Calculated properties

Q: What does PBEsol+DMFT give for the tetragonal Ru₄WTa₅ (110) surface in P4/mmm, No. 123 (6.8 Å slab)?
A: The electronic heat capacity coefficient γ is 21.20 mJ/(mol K²).

Task: estimate the PBEsol+DMFT result for monoclinic Ni₂Co₄FeHf₂ in C2, No. 5.
Answer: electronic heat capacity coefficient γ 86.346 mJ/(mol K²)

Task: estimate the PBEsol+DMFT result for tetragonal Au₃RhHf₂ in P4mm, No. 99.
Answer: electronic heat capacity coefficient γ 6.774 mJ/(mol K²)

Task: estimate the PBEsol+DMFT result for orthorhombic PdPt₂Si in Fmmm, No. 69.
Answer: electronic heat capacity coefficient γ 1.748 mJ/(mol K²)